Calculated properties

Ag3Au2Zn (#123); LDA (VWN); density of electronic states g(E) within roughly 0.2 eV on either side of the Fermi level: 0.286 states/eV per atom
trigonal potassium hexafluorogermanate, n-type carriers; r2SCAN + SOC; Seebeck coefficient S at T = 600 K and doping concentration 1e+18 cm⁻³: -530 μV/K; Seebeck coefficient S at T = 600 K and doping concentration 1e+19 cm⁻³: -333 μV/K; Seebeck coefficient S at T = 600 K and doping concentration 1e+20 cm⁻³: -152 μV/K; Seebeck coefficient S at T = 600 K and doping concentration 1e+21 cm⁻³: -41 μV/K